DFT results

According to DFT (PBE), YNi2Al3 [P6/mmm] (spin-unpolarized) has a density of 4.97 g/cm³, a cohesive energy per atom of 4.64 eV atom⁻¹ and an electronic DOS g(E_F) of 0.51 per eV per atom.